- InGaZnO4 in P2/m, N on O's site next to Si on Ga's site, an ordered alloy: r²SCAN lowest energy found relative to the nearest-neighbour configuration for defects 3.94 Å apart in charge state 0 0.14 eV, lowest energy found relative to the nearest-neighbour configuration for defects 4.09 Å apart in charge state 0 0.19 eV, lowest energy found relative to the nearest-neighbour configuration for defects 5.03 Å apart in charge state 0 0.38 eV
- bixbyite O₃Sc₂, complex of a N-on-O substitution and a Sc vacancy defect (NO–VSc): r²SCAN lowest energy found relative to the nearest-neighbour configuration for defects 3.87 Å apart in charge state -4 -0.79 eV, lowest energy found relative to the nearest-neighbour configuration for defects 4.0 Å apart in charge state -4 -0.69 eV, lowest energy found relative to the nearest-neighbour configuration for defects 4.41 Å apart in charge state -4 -0.73 eV
- Ge, complex of a Si substitutional and a Sn substitutional (SiGe–SnGe): r²SCAN lowest energy found relative to the nearest-neighbour configuration for defects 4.01 Å apart in charge state 0 -0.02 eV, lowest energy found relative to the nearest-neighbour configuration for defects 4.71 Å apart in charge state 0 -0.01 eV, lowest energy found relative to the nearest-neighbour configuration for defects 5.68 Å apart in charge state 0 -0.01 eV
- α-Al₂O₃ in #167, complex of a Ge-on-Al substitution and a Zn-on-Al substitution (GeAl–ZnAl): r²SCAN lowest energy found relative to the nearest-neighbour configuration for defects 3.85 Å apart in charge state 0 0.35 eV
- monoclinic HfO₂ in #14, complex of a La-on-Hf substitution and a Nb-on-Hf substitution (LaHf–NbHf): r²SCAN lowest energy found relative to the nearest-neighbour configuration for defects 4.54 Å apart in charge state 0 0.25 eV
- gallium nitride (GaN), complex of an As-on-N substitution and a Ca-on-Ga substitution (AsN–CaGa): r²SCAN (remark: As_N–Ca_Ga can rearrange into a lower defect) lowest energy found relative to the nearest-neighbour configuration for defects 3.23 Å apart in charge state -1 -1.14 eV, lowest energy found relative to the nearest-neighbour configuration for defects 3.73 Å apart in charge state -1 -0.65 eV, lowest energy found relative to the nearest-neighbour configuration for defects 3.74 Å apart in charge state -1 -0.55 eV, lowest energy found relative to the nearest-neighbour configuration for defects 4.54 Å apart in charge state -1 -0.31 eV
- 4H-CSi in #186, complex of a B-on-C substitution and a B-on-Si substitution (BC–BSi): r²SCAN lowest energy found relative to the nearest-neighbour configuration for defects 3.61 Å apart in charge state -2 -0.10 eV
- zinc oxide (ZnO), complex of an Al-on-Zn substitution and a Na-on-Zn substitution (AlZn–NaZn): r²SCAN lowest energy found relative to the nearest-neighbour configuration for defects 4.56 Å apart in charge state 0 0.23 eV